compound & symmetry & functional & result \\
\hline
rhombohedral Ba2La2ZnW2O12 & R-3, rhombohedral & harmonic phonons in HSE06 (as a correction to r2SCAN's) & S_vib (298 K, HSE06) 464 J/(mol K); isochoric phonon heat capacity at 298 K (harmonic, HSE06 hybrid functional) 380 J/(mol K); HSE06 ratio of the top to the bottom of the first phonon gap (1 if gapless) 1.08; highest zone-centre mode wavenumber from HSE06 neglecting LO/TO splitting 858 1/cm; largest imaginary phonon frequency (HSE06, given as negative, 0 if none) 0 1/cm; lowest zone-center optical phonon frequency (HSE06, imaginary shown as negative) 79 1/cm \\
triclinic C8H10BrNO & P-1, triclinic & r2SCAN+rVV10 & heat capacity C_v at 50 K 48 J/(mol K); heat capacity C_v at 100 K 88 J/(mol K); heat capacity C_v at 200 K 143 J/(mol K); heat capacity C_v at 298 K 191 J/(mol K); heat capacity C_v at 600 K 313 J/(mol K); heat capacity C_v at 1000 K 399 J/(mol K) \\